At the r2SCAN level, Y2ScAlO6 (P21/c) shows a dE_g/dP of 10.6 meV/GPa, a theoretical band-gap deformation potential dE_g/d ln V of -2.08 eV, a theoretical slope of the minimum direct gap vs. ln(V/V<sub>0</sub>) of -2.48 eV and a bulk modulus (K) of 196 GPa.
According to r2SCAN, K3CoO2 (Pnma) has a dE_g/dP of 71.7 meV/GPa, a theoretical band-gap deformation potential dE_g/d ln V of -2.10 eV, a theoretical slope of the minimum direct gap vs. ln(V/V<sub>0</sub>) of -2.11 eV, a d(log moment)/d(log volume) of 0.06 and a bulk modulus (K) of 29.2 GPa.
According to r2SCAN, Cs2ZnO2 (P21/c) has a dE_g/dP of 122 meV/GPa, a theoretical band-gap deformation potential dE_g/d ln V of -3.73 eV, a theoretical slope of the minimum direct gap vs. ln(V/V<sub>0</sub>) of -3.74 eV and a bulk modulus (K) of 30.5 GPa.
At the r²SCAN+rVV10 level, Na3InS3 (C2/c) shows a dE_g/dP of 35.6 meV/GPa, a theoretical band-gap deformation potential dE_g/d ln V of -0.98 eV, a theoretical slope of the minimum direct gap vs. ln(V/V<sub>0</sub>) of -0.98 eV and a bulk modulus (K) of 27.5 GPa.
At the r²SCAN+U+rVV10 level, rhombohedral Mn<sub>2</sub>IBrCl<sub>2</sub> (R3m) shows a dE_g/dP of -101 meV/GPa, a theoretical band-gap deformation potential dE_g/d ln V of 2.00 eV, a theoretical slope of the minimum direct gap vs. ln(V/V<sub>0</sub>) of 1.40 eV, a d(log moment)/d(log volume) of 0.01 and a bulk modulus (K) of 19.8 GPa.
According to r²SCAN+U, triclinic BiNiO<sub>3</sub> has a dE_g/dP of -28.1 meV/GPa, a theoretical band-gap deformation potential dE_g/d ln V of 3.36 eV, a theoretical slope of the minimum direct gap vs. ln(V/V<sub>0</sub>) of 2.51 eV, a d(log moment)/d(log volume) of 0.10 and a bulk modulus (K) of 120 GPa.
At the r2SCAN level, monoclinic SrCuAlSe<sub>3</sub> (P2<sub>1</sub>/m) shows a dE_g/dP of 11.0 meV/GPa, a theoretical band-gap deformation potential dE_g/d ln V of -0.59 eV and a bulk modulus (K) of 53.7 GPa.
At the r²SCAN+rVV10 level, triclinic C<sub>24</sub>H<sub>16</sub>Cd<sub>2</sub>N<sub>14</sub>O<sub>6</sub> (P-1) shows a dE_g/dP of 50.5 meV/GPa, a theoretical band-gap deformation potential dE_g/d ln V of -0.74 eV, a theoretical slope of the minimum direct gap vs. ln(V/V<sub>0</sub>) of -0.83 eV and a bulk modulus (K) of 14.6 GPa.
At the r2SCAN level, monoclinic CdZnO<sub>2</sub> (Cm) shows a dE_g/dP of 11.2 meV/GPa, a theoretical band-gap deformation potential dE_g/d ln V of -1.46 eV, a theoretical slope of the minimum direct gap vs. ln(V/V<sub>0</sub>) of -1.46 eV and a bulk modulus (K) of 131 GPa.
At the r2SCAN level, trigonal InAlF<sub>6</sub> (P-31c) shows a dE_g/dP of 41.6 meV/GPa, a theoretical band-gap deformation potential dE_g/d ln V of -1.87 eV and a bulk modulus (K) of 45.0 GPa.
According to r²SCAN+U, monoclinic FeGa<sub>2</sub>VO<sub>6</sub> (C2/c) has a dE_g/dP of -20.4 meV/GPa, a theoretical band-gap deformation potential dE_g/d ln V of 3.47 eV, a theoretical slope of the minimum direct gap vs. ln(V/V<sub>0</sub>) of 2.98 eV, a d(log moment)/d(log volume) of 0.14 and a bulk modulus (K) of 170 GPa.
According to r²SCAN+rVV10, Li2C5O5·2H2O (C2/c) has a dE_g/dP of -39.6 meV/GPa, a theoretical band-gap deformation potential dE_g/d ln V of 1.03 eV, a theoretical slope of the minimum direct gap vs. ln(V/V<sub>0</sub>) of 1.91 eV and a bulk modulus (K) of 26.0 GPa.
At the r²SCAN+U level, LaMgFeSnO6 (Pc) shows a dE_g/dP of 5.5 meV/GPa, a theoretical band-gap deformation potential dE_g/d ln V of -0.95 eV, a theoretical slope of the minimum direct gap vs. ln(V/V<sub>0</sub>) of -1.20 eV, a d(log moment)/d(log volume) of 0.02 and a bulk modulus (K) of 172 GPa.
According to r²SCAN+U, orthorhombic LiVO(PO<sub>4</sub>) has a dE_g/dP of -26.6 meV/GPa, a theoretical band-gap deformation potential dE_g/d ln V of 2.77 eV, a theoretical slope of the minimum direct gap vs. ln(V/V<sub>0</sub>) of 2.78 eV, a d(log moment)/d(log volume) of 0.22 and a bulk modulus (K) of 104 GPa.
According to r²SCAN+rVV10, hexagonal Ba<sub>2</sub>Mg<sub>2</sub>As<sub>2</sub>O (P6<sub>3</sub>/mmc) has a dE_g/dP of -30.2 meV/GPa, a theoretical band-gap deformation potential dE_g/d ln V of 1.63 eV, a theoretical slope of the minimum direct gap vs. ln(V/V<sub>0</sub>) of 1.37 eV and a bulk modulus (K) of 54.1 GPa.
According to r²SCAN+rVV10, Sn2GeTe3 (P-3m1) has a dE_g/dP of -83.5 meV/GPa, a theoretical band-gap deformation potential dE_g/d ln V of 4.13 eV, a theoretical slope of the minimum direct gap vs. ln(V/V<sub>0</sub>) of 2.89 eV and a bulk modulus (K) of 49.5 GPa.
According to r2SCAN, monoclinic Ba<sub>8</sub>Bi<sub>4</sub>O<sub>17</sub> (Cm) has a dE_g/dP of -18.9 meV/GPa, a theoretical band-gap deformation potential dE_g/d ln V of 1.36 eV, a theoretical slope of the minimum direct gap vs. ln(V/V<sub>0</sub>) of 1.36 eV and a bulk modulus (K) of 72.1 GPa.
At the r2SCAN level, monoclinic Sr<sub>2</sub>AsN<sub>2</sub> (C2/m) shows a dE_g/dP of -62.1 meV/GPa, a theoretical band-gap deformation potential dE_g/d ln V of 1.90 eV, a theoretical slope of the minimum direct gap vs. ln(V/V<sub>0</sub>) of 1.21 eV, a d(log moment)/d(log volume) of 0.71 and a bulk modulus (K) of 30.6 GPa.
At the r²SCAN+rVV10 level, triclinic C<sub>18</sub>H<sub>22</sub>CuN<sub>4</sub>O<sub>8</sub>S<sub>2</sub> (P-1) shows a dE_g/dP of -128 meV/GPa, a theoretical band-gap deformation potential dE_g/d ln V of 2.32 eV, a theoretical slope of the minimum direct gap vs. ln(V/V<sub>0</sub>) of 1.55 eV and a bulk modulus (K) of 18.1 GPa.
According to r²SCAN+rVV10, monoclinic BaSr<sub>2</sub>CaSe<sub>4</sub> (P2/m) has a dE_g/dP of -45.8 meV/GPa, a theoretical band-gap deformation potential dE_g/d ln V of 2.12 eV, a theoretical slope of the minimum direct gap vs. ln(V/V<sub>0</sub>) of 2.12 eV and a bulk modulus (K) of 46.3 GPa.
According to r²SCAN+rVV10, monoclinic RbRe<sub>3</sub>Br<sub>10</sub> (C2/m) has a dE_g/dP of -63.8 meV/GPa, a theoretical band-gap deformation potential dE_g/d ln V of 0.99 eV, a theoretical slope of the minimum direct gap vs. ln(V/V<sub>0</sub>) of 0.92 eV and a bulk modulus (K) of 15.5 GPa.
According to r2SCAN, rhombohedral Cs<sub>4</sub>Mg<sub>3</sub>CdF<sub>12</sub> (R-3m) has a dE_g/dP of 135 meV/GPa, a theoretical band-gap deformation potential dE_g/d ln V of -7.14 eV, a theoretical slope of the minimum direct gap vs. ln(V/V<sub>0</sub>) of -8.08 eV and a bulk modulus (K) of 52.9 GPa.